## monoclinic K2LiInMo3O12 (P21, monoclinic)
r2SCAN results
heat of formation: -2.21 eV per atom

## hexagonal Tl(10-10) grown on cubic Pd(100)
r²SCAN+rVV10 results
ideal work of separation (W_sep): 2.72 J m⁻²
shortest interatomic distance across the interface: 2.70 angstrom
work function of Tl minus that of Pd: -1.59 eV

## tetragonal In3SbTe2 (I4/mmm, tetragonal)
r²SCAN+rVV10 results
L*: 80
CIE a*: -4
b* coordinate in CIELAB colour space: -3
C*_ab: 5

## cubic MgMo2O4 (Fd-3m, cubic), start: r²SCAN
G0W0@r²SCAN results
E_g (G0W0/r2SCAN): 2.29 eV
smallest same-spin direct gap from G0W0 on top of r²SCAN: 2.29 eV
CBM spin splitting (G0W0, r²SCAN starting point): 0.00 eV
valence band edge spin splitting (G0W0 on r2SCAN): 0.00 eV

## tetragonal Cr2MnCo5 (I4/mmm, tetragonal)
r2SCAN results
electric field gradient (EFG) V_zz at chromium nuclei: -3.05 ×10²¹ V/m²
EFG asymmetry parameter η at the Cr site: 0.00
Cr quadrupolar coupling constant C_Q (absolute value): 11.1 MHz
highest NQR transition frequency for Cr: 5.53 MHz
electric field gradient (EFG) V_zz at manganese nuclei: 0.34 ×10²¹ V/m²
EFG asymmetry parameter η at the Mn site: 0.00

## orthorhombic Nb2B3(010) grown on cubic Cu(100)
r²SCAN+rVV10 results
ideal work of separation (W_sep): 3.51 J m⁻²
shortest interatomic distance across the interface: 2.49 angstrom
work function of Nb2B3 minus that of Cu: -0.49 eV

## cubic Sc4O (Pm-3m, cubic)
PBEsol results
remark: without LO-TO splitting
highest-frequency Γ mode without LO–TO splitting: 341 cm⁻¹

## monoclinic CsV2Cl6 (C2/m, monoclinic)
r²SCAN+U+rVV10 results
net magnetization: 0.56 μB/atom